Calculated properties

crystal & symmetry & theory & result \\
\hline
PdPt2P & Cmcm & DFT-r2SCAN & mean Bader charge on palladium atoms 0.05 e; mean Bader charge on platinum atoms -0.21 e; mean Bader charge on phosphorus atoms 0.36 e \\
NaBaAs & P-62m & r²SCAN+rVV10 & mean Bader charge on sodium atoms 0.77 e; mean Bader charge on barium atoms 1.24 e; mean Bader charge on arsenic atoms -2.01 e \\
Rb4K3AgF8 & R-3m & DFT-r2SCAN & mean Bader charge on rubidium atoms 0.88 e; mean Bader charge on potassium atoms 0.87 e; mean Bader charge on silver atoms 0.74 e; mean Bader charge on fluorine atoms -0.86 e \\
laurionite-type lead bromide hydroxide & - & DFT-r2SCAN & mean Bader charge on lead atoms 1.36 e; mean Bader charge on oxygen atoms -1.24 e; mean Bader charge on hydrogen atoms 0.57 e; mean Bader charge on bromine atoms -0.69 e \\
TiTaPd4 & P4/mmm & DFT-r2SCAN & mean Bader charge on titanium atoms 1.56 e; mean Bader charge on tantalum atoms 1.58 e; mean Bader charge on palladium atoms -0.79 e \\
LiTl2CmCl6 & P-1 & r²SCAN+rVV10 & mean Bader charge on lithium atoms 0.92 e; mean Bader charge on thallium atoms 0.78 e; Bader partial charge averaged over Cm sites 2.04 e; mean Bader charge on chlorine atoms -0.75 e \\
NbVAl & Imma & DFT-r2SCAN & mean Bader charge on niobium atoms 0.37 e; mean Bader charge on vanadium atoms -0.17 e; mean Bader charge on aluminum atoms -0.20 e \\
double perovskite lanthanum zinc titanate & - & DFT-r2SCAN & mean Bader charge on lanthanum atoms 2.16 e; mean Bader charge on zinc atoms 1.36 e; mean Bader charge on titanium atoms 2.31 e; mean Bader charge on oxygen atoms -1.33 e \\
C24H12N2S2 & P-1 & r²SCAN+rVV10 & mean Bader charge on carbon atoms 0.04 e; mean Bader charge on hydrogen atoms 0.07 e; mean Bader charge on nitrogen atoms -1.26 e; mean Bader charge on sulfur atoms 0.34 e \\
CsTl2MoCl6 & P2_1/c & r²SCAN+U+rVV10 & mean Bader charge on cesium atoms 0.87 e; mean Bader charge on thallium atoms 0.74 e; mean Bader charge on molybdenum atoms 1.76 e; mean Bader charge on chlorine atoms -0.69 e \\
Y3Al & Pmmn & DFT-r2SCAN & mean Bader charge on yttrium atoms 0.75 e; mean Bader charge on aluminum atoms -2.26 e \\
C5H6N2O4 & P-1 & r²SCAN+rVV10 & mean Bader charge on carbon atoms 0.89 e; mean Bader charge on hydrogen atoms 0.38 e; mean Bader charge on oxygen atoms -1.25 e; mean Bader charge on nitrogen atoms -0.85 e \\